Simulation summary

Sc2O (I4_1/amd, No. 141) was studied in r²SCAN, where its energy liberated by reaction with solid Al equals 1.40 eV per Al atom and its mass of Al taken up in step 1 relative to initial sample mass equals 14.6 %.